Simulation summary

compound & symmetry & functional & remark & result \\
\hline
Hf$_{24}$Ge$_{7}$O$_{60}$(CO$_{4}$) & P$\bar{4}$2m & r²SCAN & - & total magnetic moment 0.00 μB/formula unit \\
Ti5ZnSb3 & P63/mcm & GGA-PBEsol & - & total spin moment 0.00 μB per formula unit \\
CaAu$_{2}$ & Imma & r²SCAN & - & net magnetic moment 0.00 μB/formula unit \\
ScRh$_{6}$Si$_{4}$ & P$\bar{6}$m2 & r²SCAN & - & net magnetic moment 0.00 μB/formula unit \\
potassium ferrate(V) (K$_{3}$FeO$_{4}$) & I$\bar{4}$2m & r2SCAN+rVV10 & - & net magnetisation 0.00 μB per formula unit \\
ZrTaCoSi2 & I-4m2 & r²SCAN & another spin order may be lower & net moment 2.04 μB/formula unit \\
MgHf3N & Pm-3m & r²SCAN & - & magnetic moment 0.00 μB/formula unit \\
W$_{2}$MoVTe$_{8}$ & P3m1 & MS2 & another spin order may be lower & net magnetic moment per f.u. 0.99 μB \\
LaAcRu$_{4}$ & F$\bar{4}$3m & r²SCAN & - & total spin moment 3.38 μB per formula unit \\
MnRu$_{6}$Ga$_{5}$ & Cmmm & r²SCAN & - & net magnetic moment 0.00 μB/formula unit \\
Ca3RuCu2 & I41/amd & r²SCAN & - & magnetic moment per formula unit 0.00 μB \\
NiPtO3 & R-3 & sX-LDA & - & net moment per formula unit 0.00 μB \\
K$_{2}$PuSnS$_{4}$ & P2/m & r2SCAN+rVV10 & - & total spin moment per formula unit 0.00 μB \\
Rb$_{4}$NiMn$_{2}$O$_{6}$ & C2/m & r²SCAN & - & magnetic moment per formula unit 0.00 μB \\
ilmenite-type manganese metagermanate & R$\bar{3}$ & r2SCAN+U & - & magnetic moment per formula unit 0.00 μB \\
tetragonal InTe & I4/mcm & GGA-PBE & - & total spin moment 0.00 μB/formula unit \\
CeNiPtGe$_{2}$ & P2$_{1}$/m & r²SCAN & - & magnetic moment per formula unit 0.00 μB \\
CePt2 & Fd-3m & r²SCAN & - & total spin moment per formula unit 1.01 μB \\
FeIr4 & R-3m & DFT-LDA & another spin order may be lower & net magnetic moment per f.u. 1.87 μB \\
Ir$_{4}$BiAs$_{3}$ & Imm2 & r²SCAN & - & total magnetic moment 0.00 μB/formula unit \\
RuCuGe24Si32P6 & P1, No. 1 & r2SCANh & - & magnetic moment per formula unit 0.00 μB \\
AgScF$_{6}$ & P2$_{1}$/c & r²SCAN & - & total spin moment per formula unit 0.00 μB \\
YOsH$_{6}$ & R$\bar{3}$m & GGA-PBEsol & another spin order may be lower & net magnetic moment 0.67 μB/formula unit \\
Mg2RuAl & P4mm & r²SCAN & - & magnetic moment per formula unit 0.00 μB \\